Simulation summary

| Formula | Symmetry | Functional | Remark | Result |
|---|---|---|---|---|
| CdZnSe₂ | No. 160 | Stillinger-Weber (force field) | - | cell volume (hexagonal axes) 300.9 Å³; number of atoms in the cell 12 |
| γ-TiAl | - | PBEsol | - | volume of the conventional unit cell 31.53 Å³; number of atoms in the cell 2 |
| Hf₂BSe | No. 160 | HSE06 | - | unit cell volume (hexagonal axes, Z = 3) 203.1 Å³; volume per atom 16.92 Å³ |
| 1T-TiS2 | P-3m1 | r²SCAN+D3(BJ) | - | unit cell volume 57.02 Å³; number of atoms in the cell 3; volume per atom 19.01 Å³ |
| LiAl(CN₂)₂ | No. 60 | r2SCAN | - | volume of the unit cell (32 atoms) 316.2 Å³ |
| Cs₂Se₃ | No. 36 | SevenNet-l3i5 (machine-learned potential) | doubtful: it relaxed to a cell whose proportions differ from the given one's by over 8% | unit cell volume 816.9 Å³; number of atoms in the cell 20; volume per atom 40.84 Å³ |
| Ag₅Au₃Si₂ | No. 51 | r2SCAN | - | volume of the conventional unit cell 1438 Å³; number of atoms in the cell 80 |
| LaScGe | I4/mmm | PBEsol | - | unit cell volume 297.5 Å³; number of atoms in the cell 12; volume per atom 24.79 Å³ |
| cubic CaSiO3 perovskite | Pm-3m | PBEsol | - | unit cell volume (Z = 1) 45.37 Å³; volume per atom 9.073 Å³ |
| Hf₂TeSe₇ | No. 6 | PET-OMAD-S (machine-learned potential) | - | cell volume 244.8 Å³; number of atoms in the cell 10 |
| La₂YC₃O₉F₃ | No. 38 | LDA | - | unit cell volume (Z = 2) 410.3 Å³ |
| Nb₂Cr₂C₃ | No. 166 | r2SCAN | - | cell volume (hexagonal axes, Z = 3) 236.7 Å³ |
| K₂Mg₃H₈ | No. 65 | r²SCANh | - | volume of the unit cell 318.2 Å³; number of formula units Z 2; volume per atom 12.24 Å³ |
| Li₃YbSb₂ | No. 164 | r2SCAN | - | unit-cell volume (6 atoms) 128.2 Å³; volume per atom 21.37 Å³ |
| Sc8CoCu2 | P-1 | r2SCAN | - | volume of the unit cell (11 atoms) 225.4 Å³; volume per atom 20.49 Å³ |
| zincblende MgSe | - | r2SCAN | - | volume of the conventional unit cell (Z = 4) 209.4 Å³ |
| Fe₂Ni₃Al₅ | No. 12 | PET-OMat-S (machine-learned potential) | - | unit cell volume 237.5 Å³; number of formula units Z 2 |
| WMoIrPt | No. 47 | HSE06 | - | volume of the unit cell (Z = 1) 59.19 Å³ |
| CaC2-type BaO₂ | - | PET-MAD-S 1.6 (machine-learned potential) | - | cell volume (6 atoms) 98.87 Å³ |
| Y₃Cu₄Ag₂ | No. 12 | r2SCAN | - | unit-cell volume (Z = 2) 349.7 Å³ |
| Sb₄S₃Se₃ | No. 26 | MACE-MPA-0+D3(BJ) (machine-learned potential) | - | unit cell volume 509.7 Å³; number of atoms in the cell 20 |
| SrMo2O4 | P-1 | r2SCAN | - | unit cell volume (Z = 6) 532.1 Å³ |
| Cd₂Sn₄S₃Se₃ | No. 10 | PET-OMat-S (machine-learned potential) | - | unit-cell volume 301.7 Å³; number of formula units Z 1 |
| Mo₅WFe₂S₈ | No. 1 | PBEsol | - | unit cell volume 256.0 Å³; number of formula units Z 1 |